First-principles data

rutile-type CoF$_2$ / DFT-HSE06 / calculated direct band gap 5.04 eV
La$_2$NSe [#166] / DFT-r2SCAN / absorption cross section per particle volume (C$_{abs}$/V) for a small sphere immersed in water, 400 to 700 nm 8.1 μm²/μm³ / absorption cross section per particle volume (C$_{abs}$/V) for a small sphere immersed in water, 700 to 1350 nm 22 μm²/μm³
LiLuNiSn intermetallic [#216] / DFT (LDA) / incompressibility 105 GPa
CuZn$_5$ intermetallic [#189] / DFT-r2SCAN / ε$_2$ at 3 eV excluding the intraband (Drude) term 19 / ε$_2$ at 5 eV excluding the intraband (Drude) term 3.7